{"formula": "orthorhombic Ba₂PtSi₃", "sg": "No. 69", "xc": "r2SCAN", "unit cell volume (48 atoms) [Å³]": 1227}
{"formula": "rhombohedral LiPbF₃", "sg": "No. 167", "xc": "r²SCAN+rVV10", "volume of the conventional unit cell (hexagonal axes, 30 atoms) [Å³]": 348.3}
{"formula": "orthorhombic calcium magnesium silicide", "sg": "No. 62", "xc": "PBE+D3", "volume of the unit cell [Å³]": 262.9, "number of formula units Z": 4, "volume per atom [Å³]": 21.91}
{"formula": "Ce4CuPt3In2", "sg": "Amm2", "xc": "MS1", "volume of the conventional unit cell (20 atoms) [Å³]": 443.2, "volume per atom [Å³]": 22.16}
{"formula": "C40 chromium disilicide", "sg": "No. 180", "xc": "PBE", "unit cell volume [Å³]": 107.5, "number of formula units Z": 3}
{"formula": "IrRu6", "sg": "R-3m", "xc": "PET-OMAD-S (machine-learned potential)", "unit-cell volume (hexagonal axes, 21 atoms) [Å³]": 282.7, "volume per atom [Å³]": 13.46}
{"formula": "tetragonal Ti₄Mn", "sg": "No. 87", "xc": "r2SCAN", "cell volume (10 atoms) [Å³]": 155.9}
{"formula": "orthorhombic Mo₂RhCu", "sg": "No. 47", "xc": "PBEsol", "cell volume [Å³]": 55.23, "number of formula units Z": 1}